DFT results

r2SCAN gives MnNi6Rh5 in Immm a states at the Fermi level of 0.85 per eV per atom. r2SCAN+rVV10 gives Sr2Au2Bi in P4/mbm a states at the Fermi level of 0.42 per eV per atom.